First-principles data

GeSe$_3$Ti (No. 62) | r2SCAN + spin-orbit coupling | VB spin splitting 0.00 meV | coefficient α of the SOC-induced valence-band spin splitting 0.00 eV Å | energy separation of the spin-split conduction bands 0.00 meV | CB spin-splitting coefficient α 0.00 eV Å
AgIO$_4$ (No. 88) | r2SCAN meta-GGA | mean atoms-in-molecules (AIM) basin volume for Ag 17.5 Å³ | mean atoms-in-molecules (AIM) basin volume for I 11.5 Å³ | mean atoms-in-molecules (AIM) basin volume for O 14.1 Å³
CaNiO$_8$P$_2$Sr (No. 2) | r2SCAN+U | P–O nearest-neighbor distance 1.51 Å | Ni–O nearest-neighbor distance 2.00 Å | Ca–O nearest-neighbor distance 2.26 Å | Sr–O nearest-neighbor distance 2.55 Å
ClO$_4$TmW (No. 2) | r2SCAN meta-GGA (remark: 4f levels left out) | E$_{hull}$ 0.0 meV/atom | ρ$_{calc}$ 6.36 g/cm³ | energy of formation including the spin-orbit interaction -2.843 eV/atom